Simulation summary

With HSE06 with spin-orbit coupling, we obtain for Sc4GeTe4 in C2/m a signed inversion gap at the HSE06 level (positive if normal, negative if inverted) of 0.61 eV, a bandgap calculated using HSE06 with SOC of 0.00 eV and a HSE06 topologically non-trivial gap of 0.00 eV.